{"compound": "Ga2In3B2As7", "space_group": "#160", "method": "Hartree-Fock", "atomic volume [Å³ per atom]": 23.4}
{"compound": "Na2KSbSe3S", "space_group": "#8", "method": "r2SCAN meta-GGA", "harmonic average of the effective mass of holes over crystal directions [m0]": 1.073, "G_VRH [GPa]": 10.77, "VRH-averaged elastic modulus E [GPa]": 25.69, "Poisson's ratio (Voigt–Reuss–Hill average)": 0.193, "polycrystalline longitudinal sound velocity [km s⁻¹]": 2.844}
{"compound": "BiAgMg3", "space_group": "#11", "method": "r2SCAN meta-GGA", "reflectivity at 450 nm [%]": 64, "reflectivity at 550 nm [%]": 60, "reflectivity at 633 nm [%]": 61, "reflectivity at 650 nm [%]": 61}
{"compound": "TaZrSc2N5", "space_group": "#12", "method": "r2SCAN meta-GGA", "formation enthalpy [eV/atom]": -1.78}
{"compound": "trigonal Cr2S3", "method": "r2SCAN meta-GGA", "B/G": 1.35, "longitudinal sound velocity vL [km s⁻¹]": 6.20, "vt [km s⁻¹]": 3.78, "mean acoustic wave velocity [km s⁻¹]": 4.18, "Debye temp. [K]": 481, "κL,min [W/m-K]": 1.1}
{"compound": "V3SrO7", "space_group": "#59", "method": "r2SCAN+U", "net spin moment [Bohr magnetons per atom]": 0.00}
{"compound": "Ag3P11", "space_group": "#8", "system": "p-type transport", "method": "r2SCAN + SOC", "remark": "The undoped crystal's own electrons and holes change the coefficient by 10 μV/K or more up to 10¹⁸ per cm³ at 900 K, and the second set's often at heavier doping and lower temperature too. Those values hang on the gap, and on giving electrons and holes the same relaxation time. r2SCAN usually makes a gap too narrow. HSE06 gives these bands a gap of 1.44 eV", "Seebeck coefficient at 900 K and a carrier concentration of 1e+18 cm⁻³ [μV/K]": 484, "Seebeck coefficient at 900 K and a carrier concentration of 1e+19 cm⁻³ [μV/K]": 343, "Seebeck coefficient at 900 K and a carrier concentration of 1e+20 cm⁻³ [μV/K]": 170, "Seebeck coefficient at 900 K and a carrier concentration of 1e+21 cm⁻³ [μV/K]": 78}
{"compound": "Mg3Ag6Ge4O12", "space_group": "#12", "method": "r2SCAN meta-GGA", "minimum principal-axis plasma energy ħω_p,min [eV]": 0.01, "second-highest principal plasma energy divided by the highest": 1, "solar absorptance αs (flat surface) [%]": 53, "daylight transmittance at a film thickness of 10 nm [%]": 97, "plasmonic quality factor −ε1/ε2 at 633 nm": 0.00, "reflectivity R(λ = 633 nm) [%]": 55}
{"compound": "Ga2Ca8Si", "space_group": "#12", "method": "r2SCAN meta-GGA", "rigidity modulus [GPa]": 18.4, "modulus of elasticity [GPa]": 45.2, "Poisson's ratio σ": 0.23, "calculated density [g/cm3]": 2.43, "bulk modulus under hydrostatic loading [GPa]": 26.5, "universal anisotropy index (5G_V/GR + KV/KR − 6)": 1.4}
{"compound": "InWHf2", "space_group": "#123", "method": "r2SCAN meta-GGA", "atomic volume [Å³ per atom]": 19.9}
{"compound": "RuDy2Tb", "space_group": "#62", "system": "(031) surface plane", "method": "r2SCAN meta-GGA", "work function [eV]": 3.08}
{"compound": "AuFrO2", "space_group": "#63", "method": "r2SCAN + SOC", "valence-band spin-splitting energy [meV]": 0.00, "k-linear spin-splitting coefficient of the valence band [eV Å]": 0.00, "spin splitting of the conduction band [meV]": 0.00, "spin-splitting coefficient α for conduction electrons [eV Å]": 0.00}
{"compound": "ErNi4B", "space_group": "P6/mmm", "method": "r2SCAN meta-GGA", "intraband plasma frequency Ωp [eV]": 3.7, "vF,rms [×10⁶ m/s]": 0.42, "D(EF) including both spins [per eV per atom]": 0.36, "Eliashberg coupling constant λ": 0.24, "transport electron-phonon coupling constant": 0.23, "phonon energy at 50% of the integrated transport EPC strength λtr [meV]": 16}
{"compound": "ZnAu4Cu4", "space_group": "#139", "method": "r2SCAN meta-GGA", "reflectivity at 450 nm [%]": 50, "reflectivity at 550 nm [%]": 65, "reflectivity at 633 nm [%]": 81, "reflectivity at 650 nm [%]": 83}
{"compound": "KLaTe2(0001) (R-3m)/BaTiO3(100) (Amm2)", "method": "r2SCAN+rVV10 with HSE06 band edges", "ΔEv (KLaTe2 relative to BaTiO3) [eV]": 3.23, "ΔEc (KLaTe2 relative to BaTiO3) [eV]": 1.68}
{"compound": "InZn6O8", "space_group": "#225", "method": "DFT-LDA", "remark": "doubtful: the average over energy may be far from the value at the Fermi level itself, and can even change the other way", "electronic DOS in a window of about ±0.4 eV centered on the Fermi energy [states/eV per atom]": 0.359}
{"compound": "Na2Si3O7", "space_group": "#14", "method": "r2SCAN meta-GGA", "elastic stiffness C44 [GPa]": 26.3, "elastic stiffness C55 [GPa]": 38.5, "elastic stiffness C66 [GPa]": 24.8, "elastic stiffness C15 [GPa]": 1.9, "elastic stiffness C25 [GPa]": -2.3, "elastic stiffness C35 [GPa]": -5.0}
{"compound": "RuKBr6", "space_group": "#216", "method": "r2SCAN+rVV10", "Bader partial charge averaged over K sites [e]": 0.88, "Bader partial charge averaged over Ru sites [e]": 1.21, "Bader partial charge averaged over Br sites [e]": -0.35}
{"compound": "Zn2La", "space_group": "#194", "method": "r2SCAN meta-GGA", "perceptual lightness L*": 88, "a* value": -4, "CIE b*": 2, "CIELAB chroma": 4}
{"compound": "BaGe2O5", "space_group": "#64", "method": "r2SCAN meta-GGA", "elastic compliance S11 at 0 K [1/TPa]": 3.74, "elastic compliance S22 at 0 K [1/TPa]": 4.39, "elastic compliance S33 at 0 K [1/TPa]": 7.79, "elastic compliance S12 at 0 K [1/TPa]": -1.05, "elastic compliance S13 at 0 K [1/TPa]": -0.91, "elastic compliance S23 at 0 K [1/TPa]": -1.05}
{"compound": "Ga2Pd4YCa", "space_group": "#187", "method": "r2SCAN meta-GGA", "K0 [GPa]": 87}
{"compound": "HgTe", "space_group": "P3221", "system": "Zr substituting for Hg, 1 in 12", "method": "GGA-PBEsol", "remark": "doubtful", "energy of substitution [eV]": -0.84}
{"compound": "PtMoTe4", "space_group": "P-6m2", "method": "rVV10", "atomic volume [Å³ per atom]": 27.0}
{"compound": "Co2ZrSn", "space_group": "P63/mmc", "method": "r2SCAN meta-GGA", "unscreened plasma frequency [eV]": 2.47, "square root of the mean-square Fermi velocity [×10⁵ m/s]": 2.89, "product of resistivity and mean free path [×10⁻¹⁶ Ω m²]": 24.8, "minimum unscreened plasma frequency [eV]": 1.50, "ωp,max [eV]": 2.84, "ρ0λ along the best axis [×10⁻¹⁶ Ω m²]": 19.5}